Formula, Space group, System, Theory, Remark, Result
Pd4Te, Fdd2, -, DFT-r2SCAN, -, interband ε2 (3 eV) 12; interband ε2 (5 eV) 5.6
Ge₄Mn₄YZr, P4/mmm, -, DFT-r2SCAN, -, mean Bader basin volume (Y) 15.7 Å³; mean Bader basin volume (Zr) 16.4 Å³; mean Bader basin volume (Mn) 13.5 Å³; mean Bader basin volume (Ge) 21.5 Å³
Ag₂O₂Pb, C2/c, -, r²SCAN + spin-orbit coupling, -, "undoped Seebeck coefficient (best conducting, 900 K) 146 μV/K; undoped Seebeck coefficient (second, 900 K) -575 μV/K; undoped Seebeck coefficient (third, 900 K) -755 μV/K"
"a-O-La (40 at.% La, balance O)", -, "lanthanum vacancy (V_La), avg. over sites", DFT-HSE06, this method failed its lab check; a learned potential made the glass, transition level above valence band (-1/-2) 2.31 eV; transition level below conduction band (-1/-2) 2.50 eV; transition level above valence band (-2/-3) 1.00 eV; transition level below conduction band (-2/-3) 3.80 eV; transition level above valence band (-1/-3) 1.66 eV; transition level below conduction band (-1/-3) 3.15 eV
Au₅PPt₄, C2/m, -, DFT-r2SCAN, -, formation energy -0.14 eV/atom
CaCuSe₂TeY, Cmcm, "copper vacancy (V_Cu), at the chemical potential limit most favorable to the defect", r²SCAN+rVV10 with HSE06 band edges, -, formation energy with Fermi level in mid gap 0.21 eV
AsCaLaTe, R3m, -, r²SCAN+rVV10 and r²SCAN, -, strongest Raman line 162 cm-1; strongest Raman line percent of area 55; strongest Raman line efficiency 1700 ×10⁻⁹ per cm per sr; total Raman efficiency 3200 ×10⁻⁹ per cm per sr; mean electronic permittivity 8.61
CoHf₂In, P4/mmm, ferromagnetic (001) sheets with alternating magnetization, DFT-r2SCAN, -, density of states within about 0.4 eV of the Fermi level 0.715 states/eV per atom; largest spin moment on one atom 1.225 μB